Calculated properties

Ca₃InP₃ (space group Pnma, No. 62), O incorporated on the P sublattice, 4c (0.1, 0.25, 0.89) / r2SCAN with HSE06 band edges (remark: further charges may be stable) / ZPL (e⁻ capture at q = +1) 0.93 eV / relaxation energy for electron capture in charge state +1 1.17 eV
ordered In₀.₅Al₀.₅P (space group P-4m2, No. 115), P self-interstitial / DFT-HSE06 / ZPL position for hole capture by a center of charge 0 1.16 eV / reorganisation energy λ for hole capture by a centre of charge 0 0.77 eV
Cd₂GeP₄ (space group Pnma, No. 62), O incorporated on the P sublattice, 4c (0.1, 0.25, 0.96) / r2SCAN with HSE06 band edges / ZPL position for hole capture by a center of charge 0 0.69 eV / reorganisation energy λ for hole capture by a centre of charge 0 0.26 eV / mean phonon energy of the q → q + 1 hole-capture transition with q = 0 18 meV / lower limit on the Huang–Rhys factor for hole capture by a center of charge 0 14.7 / classical hole capture barrier from the configuration coordinate diagram (initial charge 0) 0.17 eV / peak emission energy E_em for hole capture at charge 0 (if radiative) 0.43 eV
TiAs₂O₇ (titanium pyroarsenate) (space group C2/c, No. 15), vanadium incorporated on the Ti sublattice / r2SCAN with HSE06 band edges / ZPL (e⁻ capture at q = +1) 2.34 eV / relaxation energy for electron capture in charge state +1 0.75 eV / average vibrational quantum for electron capture by a centre of charge +1 96 meV / lower bound on the Huang–Rhys factor S for electron capture in charge state +1 7.8 / classical energy barrier to non-radiative electron capture by the defect in charge state +1 0.84 eV / emission peak energy for radiative electron capture in charge state +1 1.59 eV
Nb2Se9 (space group P-1), Nb vacancy, site 2i at 0.41 0.4 0.36 / r2SCAN+rVV10 with HSE06 band edges (remark: further charges may be stable) / ZPL (e⁻ capture at q = 0) 0.78 eV / relaxation energy for electron capture in charge state 0 0.13 eV / emission peak energy for radiative electron capture in charge state 0 0.65 eV / emission FWHM at 300 K for electron capture in charge state 0 0.19 eV
La₂MgZnTe₅ (space group Cmc2₁, No. 36), Zr incorporated on the La sublattice, 4a position with (x, y, z) = (0, 0.13, 0.38) / r2SCAN+rVV10 with HSE06 band edges / ZPL position for hole capture by a center of charge 0 0.98 eV / reorganisation energy λ for hole capture by a centre of charge 0 0.21 eV / mean phonon energy of the q → q + 1 hole-capture transition with q = 0 16 meV / peak emission energy E_em for hole capture at charge 0 (if radiative) 0.77 eV
Ge₃F₈ (space group P2₁/c, No. 14), F vacancy, 4e site (0.33, 0.19, 0.04) / r2SCAN+rVV10 with HSE06 band edges / ZPL position for hole capture by a center of charge 0 3.27 eV / reorganisation energy λ for hole capture by a centre of charge 0 2.59 eV / mean phonon energy of the q → q + 1 hole-capture transition with q = 0 40 meV / lower limit on the Huang–Rhys factor for hole capture by a center of charge 0 65.3 / classical hole capture barrier from the configuration coordinate diagram (initial charge 0) 0.04 eV
ordered In₀.₁₂₅Al₀.₈₇₅N (space group Cm, No. 8), N vacancy, 4b position, fractional coordinates 0.03, 0.27, 0.19 / DFT-HSE06 (remark: further charges may be stable) / ZPL position for hole capture by a center of charge 0 3.78 eV / reorganisation energy λ for hole capture by a centre of charge 0 0.75 eV / mean phonon energy of the q → q + 1 hole-capture transition with q = 0 65 meV / lower limit on the Huang–Rhys factor for hole capture by a center of charge 0 11.5 / classical hole capture barrier from the configuration coordinate diagram (initial charge 0) 3.05 eV / peak emission energy E_em for hole capture at charge 0 (if radiative) 3.03 eV